We ran rev-vdW-DF2 on N (P-1) (ε_[010] = -1.5%, uniaxial) and found that its E_strain is 0.201 meV per atom and its uniaxial stress σ (positive in tension) is -0.041 GPa.

We ran r2SCAN meta-GGA on Cu4GaGe (Cmcm) and found that its formation energy from the elements is 0.00 eV per atom.

When B6PAs3Sb2 (P3m1) is calculated with DFT (PBEsol), the atomic volume is 14.7 Å³/atom.

When C8H6ClN3O2S4 (P-1) is calculated with HSE06 hybrid DFT, the theoretical smallest direct gap is 2.15 eV and the theoretical E_gap with SO coupling is 2.13 eV.

We ran HSE06 hybrid DFT on C12H8Cl2O9Pb2S2 (P-1) and found that its theoretical smallest direct gap is 4.03 eV, its theoretical E_gap with SO coupling is 3.80 eV and its theoretical direct band gap with SOC is 3.80 eV.

We ran r2SCAN+rVV10 on MnTe5 (Cmmm) and found that its layer thickness between outermost atomic planes is 4.37 angstrom, its basal spacing of the crystal is 7.33 angstrom and its min. interlayer contact length is 3.58 angstrom.

When Ti2PdCu (P4/mmm) is calculated with r2SCAN meta-GGA, the Bader partial charge averaged over Ti sites is 1.14 e, the Bader partial charge averaged over Pd sites is -1.44 e and the Bader partial charge averaged over Cu sites is -0.84 e.

When P42/mnm TaO2(100)/F-43m BN(110) is calculated with r2SCAN+rVV10 with HSE06 band edges (remark: this method failed a lab check: a barrier's change between two metals on one substrate), the Schottky barrier height for electrons is 3.39 eV and the Schottky barrier height for holes is 2.40 eV.

When Y3HfNi8 (R3m) is calculated with r2SCAN meta-GGA, the 4d orbital population per Y atom (occupied states) is 2.4, the band center ε_4d − E_F of occupied Y states is -2.73 eV, the 5d orbital population per Hf atom (occupied states) is 3.0, the band center ε_5d − E_F of occupied Hf states is -2.66 eV, the 3d orbital population per Ni atom (occupied states) is 8.8 and the band center ε_3d − E_F of occupied Ni states is -2.08 eV.

When Hf8FeCo2 (C2/m) is calculated with r2SCAN meta-GGA, the density of states at the Fermi level with spin-orbit coupling is 0.62 per eV per atom and the E_coh with spin-orbit coupling is 5.72 eV per atom.

When C6H15NO4 (C2) is calculated with r2SCAN+rVV10, the electron effective mass along [100] is 2.5 m_0 and the electron effective mass along the b axis is 4.7 m_0.

We ran r2SCAN meta-GGA on Sc2(CN2)3 (C2/m) and found that its elastic tensor component C46 is 0.6 GPa.

When P63/mmc GaSe(0001) on R-3m MgAl2Se4(0001) is calculated with r2SCAN+rVV10, the W_sep is 0.24 J/m2, the shortest interatomic distance across the interface is 3.93 angstrom and the interface dipole potential is 0.02 eV.

We ran HSEsol on a hafnium substitutional on molybdenum (8-fold site) in Mo6Cr7 (R-3m) (1 out of 24) and found that its near-Fermi-level density of states (DOS, window half-width ≈ 0.4 eV) is 0.693 states/eV per atom.

We ran r2SCAN meta-GGA on the (20-1) Ca3Al2P4 surface (C2/c) and found that its γ_surf is 0.80 J/m2.

When VBr2Cl (Cmcm) is calculated with r2SCAN+U+rVV10, the ΔE_hull is 39 meV per atom and the density ρ is 3.80 g/cm3.

We ran r2SCAN+rVV10 on Rb3NbS4 (Pnma) and found that its G is 8.8 GPa, its modulus of elasticity is 23.0 GPa, its Poisson's ratio ν is 0.31, its density ρ is 3.15 g/cm3, its hydrostatic bulk modulus is 19.8 GPa and its elastic anisotropy (universal index) is 0.19.

We ran r2SCAN meta-GGA on KTcO(AsO4) (C2/c) and found that its total magnetic moment per atom is 0.00 μB/atom.

When InAlN2 (R-3m) (ε_biax = -0.8% in the (11-20) plane) is calculated with DSH, the theoretical band gap is 3.24 eV. Experimentally, Al0.5In0.5N (alloy, wurtzite, P63mc) has an optical gap of 2.56 eV (film, sputtered on sapphire, degenerate n-type 10^20-10^21 cm-3, Burstein-Moss shifted).

When SrCuCrS3 (P21/m) is calculated with r2SCAN meta-GGA, the atomic volume is 19.1 Å³/atom.

When CaIrIn3Ga (Pmma) is calculated with r2SCAN meta-GGA, the d_NN(Ir–In) is 2.58 angstrom, the d_NN(Ir–Ga) is 2.69 angstrom and the d_NN(Ca–Ir) is 3.17 angstrom.

We ran r2SCAN meta-GGA on hexagonal Tb(OH)3 and found that its elastic tensor component C11 is 121 GPa, its elastic tensor component C12 is 48.9 GPa, its elastic tensor component C13 is 64.0 GPa, its elastic tensor component C33 is 185 GPa and its elastic tensor component C44 is 29.3 GPa.

When In4P3Bi (P-43m) is calculated with HSE06 hybrid DFT, the theoretical direct band gap is 0.256 eV.

We ran r2SCAN meta-GGA on KAg3F4 (Pm-3n) and found that its ΔE_hull is 66 meV per atom, its cohesive energy per atom is 3.17 eV per atom and its density ρ is 5.34 g/cm3.

When WTeS on ZrS2 is calculated with r2SCAN+rVV10, the interlayer binding energy per unit area is 15.58 meV Å⁻², the vdW gap width is 3.332 angstrom and the interface dipole energy is -0.048 eV.

When K2CdTiO4 (I-4) is calculated with r2SCAN meta-GGA (remark: doubtful), the hole effective mass (harmonic mean over directions) is 6.502 m_0.

We ran r2SCAN+rVV10 on Rb4CaCd3Br12 (Im-3m) and found that its V_zz(Rb) is 0.35 ×10²¹ V/m², its η_Q(Rb) is 0.00, its absolute value of the nuclear quadrupole coupling constant of rubidium is 1.11 MHz, its max. NQR freq. (Rb) is 0.557 MHz, its V_zz(Ca) is 0.00 ×10²¹ V/m² and its V_zz(Cd) is -1.97 ×10²¹ V/m².

We ran optPBE-vdW on Cu2TiTe3 (Imm2) (remark: doubtful: the gap is so narrow that the bands may be inverted) and found that its hole effective mass (harmonic mean over directions) is 0.505 m_0.

We ran r2SCAN meta-GGA on the (10-11) CaCuAs surface (P63/mmc) (terminated by a half-occupied layer of Ca, with Cu beneath) and found that its γ_surf is 1.01 J/m2.

When hydrogen at an interstitial site in AgHg2BS4 (Pmn21) (under the most favorable growth conditions for the defect) is calculated with r2SCAN with HSE06 band edges, the defect formation enthalpy with the Fermi energy at midgap is 0.75 eV.

When Eu3InO (Pm-3m) is calculated with r2SCAN+rVV10, the work of adhesion to Mg(0001) (r2SCAN+rVV10) is 1.21 J/m2 and the W_ad/W_coh with Mg(0001) (r²SCAN+rVV10) is 0.856.

When a Ti3Cu4/Ge(001) stack is calculated with r2SCAN with HSE06 band edges (remark: this method failed its lab check), the Schottky barrier height for electrons is 0.59 eV and the Schottky barrier height for holes is 0.06 eV.